First-principles data

RbGdO2 (R-3m) by PBEsol, at the ground state's structure -> estimated depth of Ce³⁺'s 5d level below the conduction band 0.23 eV